Formula & Space group & Theory & Volume of the conventional unit cell [Å³] & Number of formula units Z & Volume per atom [Å³] \\
\hline
K$_{2}$TaNbO$_{6}$ & Fm$\bar{3}$m, #225 & PBE & 522.5 & 4 & 13.06 \\